CrRh4AuGa2 (P4/mmm) by r²SCAN → energy above the convex hull 57 meV per atom, energy of cohesion 4.68 eV per atom, N(E<sub>F</sub>) 0.36 per eV per atom, unrenormalized Sommerfeld coefficient γ<sub>0</sub> 6.80 mJ/(mol K²), theoretical density 11.78 g/cm3, formation enthalpy with spin-orbit coupling -0.395 eV per atom
Y3GeTe2 (P-3m1) by r2SCAN+rVV10 → energy above the convex hull 40 meV per atom, energy of cohesion 5.17 eV per atom, N(E<sub>F</sub>) 0.30 per eV per atom, unrenormalized Sommerfeld coefficient γ<sub>0</sub> 4.32 mJ/(mol K²), theoretical density 5.89 g/cm3, formation enthalpy with spin-orbit coupling -1.481 eV per atom
BiCu<sub>2</sub>Sc<sub>5</sub> (I4/mcm) by r²SCAN → energy above the convex hull 17 meV per atom, energy of cohesion 4.15 eV per atom, N(E<sub>F</sub>) 1.04 per eV per atom, unrenormalized Sommerfeld coefficient γ<sub>0</sub> 19.68 mJ/(mol K²), theoretical density 5.53 g/cm3, formation enthalpy with spin-orbit coupling -0.363 eV per atom
InZn<sub>2</sub>AuSr (I4mm) by r²SCAN → energy above the convex hull 68 meV per atom, energy of cohesion 2.55 eV per atom, N(E<sub>F</sub>) 0.48 per eV per atom, unrenormalized Sommerfeld coefficient γ<sub>0</sub> 5.70 mJ/(mol K²), theoretical density 7.74 g/cm3, formation enthalpy with spin-orbit coupling -0.444 eV per atom
Zn<sub>4</sub>Au<sub>3</sub>Mg (Immm) by r²SCAN → energy above the convex hull 33 meV per atom, energy of cohesion 2.51 eV per atom, N(E<sub>F</sub>) 0.23 per eV per atom, unrenormalized Sommerfeld coefficient γ<sub>0</sub> 4.32 mJ/(mol K²), theoretical density 11.57 g/cm3, formation enthalpy with spin-orbit coupling -0.283 eV per atom
Co<sub>2</sub>Fe<sub>7</sub>Hf<sub>3</sub> (R-3m) by r²SCAN → energy above the convex hull 81 meV per atom, energy of cohesion 5.27 eV per atom, N(E<sub>F</sub>) 0.68 per eV per atom, unrenormalized Sommerfeld coefficient γ<sub>0</sub> 19.2 mJ/(mol K²), theoretical density 10.47 g/cm3, formation enthalpy with spin-orbit coupling -0.177 eV per atom
ScCoPdZn (F-43m) by r²SCAN → energy above the convex hull 99 meV per atom, energy of cohesion 4.04 eV per atom, N(E<sub>F</sub>) 0.35 per eV per atom, unrenormalized Sommerfeld coefficient γ<sub>0</sub> 3.28 mJ/(mol K²), theoretical density 7.75 g/cm3
InCo<sub>6</sub>Ti<sub>5</sub> (Cmmm) by r²SCAN → energy above the convex hull 3 meV per atom, energy of cohesion 4.89 eV per atom, N(E<sub>F</sub>) 0.36 per eV per atom, unrenormalized Sommerfeld coefficient γ<sub>0</sub> 10.1 mJ/(mol K²), theoretical density 7.21 g/cm3
Ni<sub>15</sub>Fe<sub>4</sub>As (P4/mmm) by r²SCAN → energy above the convex hull 16 meV per atom, energy of cohesion 4.69 eV per atom, N(E<sub>F</sub>) 0.63 per eV per atom, unrenormalized Sommerfeld coefficient γ<sub>0</sub> 29.6 mJ/(mol K²), theoretical density 8.94 g/cm3
Ba2Au3Sn4Ge (P-4m2) by r²SCAN → energy above the convex hull 13 meV per atom, energy of cohesion 3.71 eV per atom, N(E<sub>F</sub>) 0.44 per eV per atom, unrenormalized Sommerfeld coefficient γ<sub>0</sub> 10.5 mJ/(mol K²), theoretical density 8.85 g/cm3, formation enthalpy with spin-orbit coupling -0.588 eV per atom
Pt<sub>3</sub>Na<sub>4</sub> (P6/mmm) by r²SCAN → energy above the convex hull 18 meV per atom, energy of cohesion 3.31 eV per atom, N(E<sub>F</sub>) 0.28 per eV per atom, unrenormalized Sommerfeld coefficient γ<sub>0</sub> 4.69 mJ/(mol K²), theoretical density 8.39 g/cm3, formation enthalpy with spin-orbit coupling -0.236 eV per atom
Zr<sub>3</sub>Sb<sub>5</sub> (P-4n2) by r²SCAN → energy above the convex hull 28 meV per atom, energy of cohesion 4.38 eV per atom, N(E<sub>F</sub>) 0.39 per eV per atom, unrenormalized Sommerfeld coefficient γ<sub>0</sub> 7.44 mJ/(mol K²), theoretical density 7.59 g/cm3, formation enthalpy with spin-orbit coupling -0.654 eV per atom